Simulation summary

- Ba3Ga2O5Cl2 (space group I4/mmm, #139): HSE06 hybrid DFT calculated band gap Eg 2.82 eV